Formula & Symmetry & Theory & Result \\
\hline
orthorhombic ReTaSi & Ima2 & r2SCAN meta-GGA & interband imaginary permittivity ε″ at 3 eV 22; interband imaginary permittivity ε″ at 5 eV 12 \\
Y2Zn4Al3 & Cmce & r2SCAN meta-GGA & interband imaginary permittivity ε″ at 3 eV 15; interband imaginary permittivity ε″ at 5 eV 7.3 \\
Sc2InGe2 & P4/mbm & r2SCAN meta-GGA & interband imaginary permittivity ε″ at 3 eV 20; interband imaginary permittivity ε″ at 5 eV 8.5 \\
Ni7GaBi2As2 & I4/mmm & r2SCAN meta-GGA & interband imaginary permittivity ε″ at 3 eV 10; interband imaginary permittivity ε″ at 5 eV 6.6 \\
monoclinic AgCaO₂ & C2/m & r2SCAN meta-GGA & interband imaginary permittivity ε″ at 0.5 eV 23; interband imaginary permittivity ε″ at 0.75 eV 35; interband imaginary permittivity ε″ at 1 eV 20; interband imaginary permittivity ε″ at 1.25 eV 10; interband imaginary permittivity ε″ at 1.5 eV 6.7; interband imaginary permittivity ε″ at 2 eV 7.2 \\
YSc2B6 & P6/mmm & r2SCAN meta-GGA & interband imaginary permittivity ε″ at 0.5 eV 3.2; interband imaginary permittivity ε″ at 0.75 eV 1.0; interband imaginary permittivity ε″ at 1 eV 0.81; interband imaginary permittivity ε″ at 1.25 eV 1.4; interband imaginary permittivity ε″ at 1.5 eV 3.3; interband imaginary permittivity ε″ at 2 eV 8.2 \\
Mg3Pd4Ga4 & Immm & r2SCAN meta-GGA & interband imaginary permittivity ε″ at 3 eV 8.4; interband imaginary permittivity ε″ at 5 eV 5.3 \\
tetragonal Sn₃PtBa & I4mm & r2SCAN meta-GGA & interband imaginary permittivity ε″ at 0.5 eV 47; interband imaginary permittivity ε″ at 0.75 eV 32; interband imaginary permittivity ε″ at 1 eV 33; interband imaginary permittivity ε″ at 1.25 eV 18; interband imaginary permittivity ε″ at 1.5 eV 19; interband imaginary permittivity ε″ at 2 eV 22 \\